PBEsol+DMFT predicts that Ti2GaN [P63/mmc] has a largest lasting moment of a d shell in the paramagnet of 0.100 μB, a largest instantaneous moment of a d shell of 1.548 μB and a mass enhancement of the quasiparticles of 1.174.

PBEsol+DMFT gives an aluminum atom occupying a platinum lattice site (next to 6 Fe, 6 Mn, 1 Pd and 1 Pt) in Mn₃Fe₆Pt₂Pd [Pmm2] (1/4 substitution) a largest lasting moment of a d shell in the paramagnet of 3.642 μB and a largest instantaneous moment of a d shell of 3.780 μB.

PBEsol+DMFT gives Pt₅NiAg₄ [P4/mmm] (lattice parameters set to Pt₅NiZn₄ values) a largest lasting moment of a d shell in the paramagnet of 0.389 μB, a largest instantaneous moment of a d shell of 1.061 μB and a mass enhancement of the quasiparticles of 1.248.

PBEsol+DMFT predicts that Pd₆Ni [C2/m] has a largest lasting moment of a d shell in the paramagnet of 0.810 μB and a largest instantaneous moment of a d shell of 1.056 μB.